{"compound": "Cu1 Pt1 S2", "space_group": "Pmna, no. 53", "method": "r2SCAN", "450 nm reflectance [%]": 30, "550 nm reflectance [%]": 39, "633 nm reflectance [%]": 35, "650 nm reflectance [%]": 34}
{"compound": "Li2Mg2NiRhIn2", "space_group": "P-4m2", "method": "r2SCAN", "450 nm reflectance [%]": 44, "550 nm reflectance [%]": 56, "633 nm reflectance [%]": 64, "650 nm reflectance [%]": 65}
{"compound": "Ba3Ag2Sn2", "space_group": "C2/m", "method": "r2SCAN", "450 nm reflectance [%]": 38, "550 nm reflectance [%]": 48, "633 nm reflectance [%]": 46, "650 nm reflectance [%]": 45}
{"compound": "Ga3 Rh1 Sc2", "space_group": "P6₃/mmc, no. 194", "method": "r2SCAN", "450 nm reflectance [%]": 45, "550 nm reflectance [%]": 54, "633 nm reflectance [%]": 52, "650 nm reflectance [%]": 52}
{"compound": "Au4 Pd1 Sr1", "space_group": "F4̄3m, no. 216", "method": "r2SCAN", "450 nm reflectance [%]": 49, "550 nm reflectance [%]": 54, "633 nm reflectance [%]": 66, "650 nm reflectance [%]": 68}
{"compound": "Pt9AuAl2", "space_group": "P4/mmm", "method": "r2SCAN", "450 nm reflectance [%]": 63, "550 nm reflectance [%]": 66, "633 nm reflectance [%]": 65, "650 nm reflectance [%]": 64}
{"compound": "Co1 Cu1 Sc2", "space_group": "Fm3̄m, no. 225", "method": "r2SCAN", "450 nm reflectance [%]": 40, "550 nm reflectance [%]": 53, "633 nm reflectance [%]": 53, "650 nm reflectance [%]": 53}
{"compound": "As1 Ga1 Ni6", "space_group": "P4/mmm, no. 123", "method": "r2SCAN", "450 nm reflectance [%]": 59, "550 nm reflectance [%]": 67, "633 nm reflectance [%]": 71, "650 nm reflectance [%]": 72}
{"compound": "Ag3Au", "space_group": "Pmmm", "method": "r2SCAN", "450 nm reflectance [%]": 67, "550 nm reflectance [%]": 92, "633 nm reflectance [%]": 94, "650 nm reflectance [%]": 94}
{"compound": "Al4 Ce1 Pu1", "space_group": "F4̄3m, no. 216", "method": "r2SCAN", "450 nm reflectance [%]": 56, "550 nm reflectance [%]": 54, "633 nm reflectance [%]": 56, "650 nm reflectance [%]": 56}
{"compound": "Pt4 Sr2 Zn5", "space_group": "Fmmm, no. 69", "method": "r2SCAN", "450 nm reflectance [%]": 51, "550 nm reflectance [%]": 56, "633 nm reflectance [%]": 60, "650 nm reflectance [%]": 61}
{"compound": "Au4 Ge2 Y1", "space_group": "Cmmm, no. 65", "method": "r2SCAN", "450 nm reflectance [%]": 54, "550 nm reflectance [%]": 53, "633 nm reflectance [%]": 58, "650 nm reflectance [%]": 58}
{"compound": "Ga1 Sc2 Zn16", "space_group": "R3m, no. 160", "method": "r2SCAN", "450 nm reflectance [%]": 65, "550 nm reflectance [%]": 61, "633 nm reflectance [%]": 59, "650 nm reflectance [%]": 59}
{"compound": "Bi1 Hf1 Sb1 Zr1", "space_group": "P6̄m2, no. 187", "method": "r2SCAN+rVV10", "450 nm reflectance [%]": 46, "550 nm reflectance [%]": 45, "633 nm reflectance [%]": 48, "650 nm reflectance [%]": 49}
{"compound": "As2 Ba4 Sb1", "space_group": "I4̄2d, no. 122", "method": "r2SCAN+rVV10", "450 nm reflectance [%]": 31, "550 nm reflectance [%]": 34, "633 nm reflectance [%]": 29, "650 nm reflectance [%]": 27}
{"compound": "Ca1 Cu1 In5", "space_group": "P4/mmm, no. 123", "method": "r2SCAN", "450 nm reflectance [%]": 72, "550 nm reflectance [%]": 78, "633 nm reflectance [%]": 78, "650 nm reflectance [%]": 78}
{"compound": "Bi1 Sc7", "space_group": "Fm3̄m, no. 225", "method": "r2SCAN", "450 nm reflectance [%]": 49, "550 nm reflectance [%]": 51, "633 nm reflectance [%]": 56, "650 nm reflectance [%]": 55}
{"compound": "Ta1 V2 W2", "space_group": "R3̄m, no. 166", "method": "r2SCAN", "450 nm reflectance [%]": 54, "550 nm reflectance [%]": 58, "633 nm reflectance [%]": 59, "650 nm reflectance [%]": 59}
{"compound": "Ag2 Cu1 S4 Sn1", "space_group": "I4̄, no. 82", "method": "r2SCAN", "450 nm reflectance [%]": 18, "550 nm reflectance [%]": 21, "633 nm reflectance [%]": 17, "650 nm reflectance [%]": 16}
{"compound": "CaLaAgIn", "space_group": "F-43m", "method": "r2SCAN", "450 nm reflectance [%]": 55, "550 nm reflectance [%]": 63, "633 nm reflectance [%]": 55, "650 nm reflectance [%]": 55}
{"compound": "Pt4 Sr3 Zn4", "space_group": "Immm, no. 71", "method": "r2SCAN", "450 nm reflectance [%]": 47, "550 nm reflectance [%]": 51, "633 nm reflectance [%]": 54, "650 nm reflectance [%]": 53}
{"compound": "La1 Ni1 Zn1", "space_group": "P6̄2m, no. 189", "method": "r2SCAN", "450 nm reflectance [%]": 57, "550 nm reflectance [%]": 58, "633 nm reflectance [%]": 60, "650 nm reflectance [%]": 59}
{"compound": "Co9 Nb2 W1", "space_group": "P4/mmm, no. 123", "method": "r2SCAN", "450 nm reflectance [%]": 68, "550 nm reflectance [%]": 66, "633 nm reflectance [%]": 66, "650 nm reflectance [%]": 66}
{"compound": "As1 Ni1 Pa1", "space_group": "P6̄m2, no. 187", "method": "r2SCAN", "450 nm reflectance [%]": 50, "550 nm reflectance [%]": 52, "633 nm reflectance [%]": 49, "650 nm reflectance [%]": 47}
{"compound": "Co1 Sc1 Ti1", "space_group": "P4/nmm, no. 129", "method": "r2SCAN", "450 nm reflectance [%]": 54, "550 nm reflectance [%]": 44, "633 nm reflectance [%]": 50, "650 nm reflectance [%]": 52}
{"compound": "Hf3 Ni12 Ta1", "space_group": "P4/mmm, no. 123", "method": "r2SCAN", "450 nm reflectance [%]": 60, "550 nm reflectance [%]": 64, "633 nm reflectance [%]": 60, "650 nm reflectance [%]": 59}
{"compound": "Fe1 Ga1 V2", "space_group": "F4̄3m, no. 216", "method": "r2SCAN", "450 nm reflectance [%]": 50, "550 nm reflectance [%]": 53, "633 nm reflectance [%]": 56, "650 nm reflectance [%]": 56}
{"compound": "Co1 Ir1 Pd1", "space_group": "Pmmn, no. 59", "method": "r2SCAN", "450 nm reflectance [%]": 69, "550 nm reflectance [%]": 70, "633 nm reflectance [%]": 72, "650 nm reflectance [%]": 72}
{"compound": "Al2 Ga1 Sc2", "space_group": "Amm2, no. 38", "method": "r2SCAN", "450 nm reflectance [%]": 49, "550 nm reflectance [%]": 51, "633 nm reflectance [%]": 53, "650 nm reflectance [%]": 53}
{"compound": "Ca1 Ga7 Ni5", "space_group": "Imm2, no. 44", "method": "r2SCAN", "450 nm reflectance [%]": 47, "550 nm reflectance [%]": 49, "633 nm reflectance [%]": 56, "650 nm reflectance [%]": 58}
{"compound": "Au3 Pd4 Ta1", "space_group": "C2/m, no. 12", "method": "r2SCAN", "450 nm reflectance [%]": 63, "550 nm reflectance [%]": 57, "633 nm reflectance [%]": 56, "650 nm reflectance [%]": 57}
{"compound": "Ca2SnBi", "space_group": "P4/mmm", "method": "r2SCAN+rVV10", "450 nm reflectance [%]": 42, "550 nm reflectance [%]": 53, "633 nm reflectance [%]": 66, "650 nm reflectance [%]": 68}